First-principles data

compound; symmetry; method; result
KLiNiO2; P4/nmm; r2SCAN; cell volume V (10 atoms) 161.9 Å³
tetragonal CuAl3P2Se2; P-4m2; PBEsol+U+SOC; "cell volume V 168.2 Å³; number of atoms in the cell 8"
tetragonal TaNi2Ge3; P4/mmm; r2SCAN; "cell volume V 83.96 Å³; number of atoms in the cell 6"
PbCd5Se6; R3; LDA; cell volume V (hexagonal axes, Z = 3) 1040 Å³
KAg2NiCl8; P-1; r2SCAN+U+rVV10; "cell volume V (12 atoms) 304.6 Å³; volume per atom 25.38 Å³"
InAlS3; P61; r2SCAN+rVV10; "cell volume V 695.7 Å³; number of formula units Z 6"
rhombohedral Mg3Hg2Te5; R3m; N12; cell volume V (hexagonal axes, 30 atoms) 1018 Å³
monoclinic Ag(NH3)Br; P21/m; r2SCAN+D4; "cell volume V 163.1 Å³; number of atoms in the cell 12; volume per atom 13.59 Å³"
tetragonal HfSe; P4/nmm; r2SCAN+D3(BJ); cell volume V (Z = 2) 78.10 Å³
tetragonal Ta5W3; P4/mmm; EAM (force field); "cell volume V 136.6 Å³; number of formula units Z 1"
LuZr3S6; C2/m; PBEsol; "cell volume V 404.4 Å³; number of atoms in the cell 20; volume per atom 20.22 Å³"
cubic stannic oxide; Fd-3m; PET-OMat-S+D3(BJ) (machine-learned potential); "cell volume V 702.2 Å³; number of formula units Z 8"
cubic zirconium orthosilicate; F-43m; PBE; "cell volume V 574.1 Å³; number of atoms in the cell 24"
rhombohedral Ni2InSbO6; R3; r2SCAN+rVV10; cell volume V (hexagonal axes, Z = 3) 327.9 Å³
BeFeNiSi; F-43m; PBEsol; cell volume V (Z = 4) 153.0 Å³
Pt3Ga; P4/mbm; r2SCAN; "cell volume V 239.4 Å³; number of atoms in the cell 16"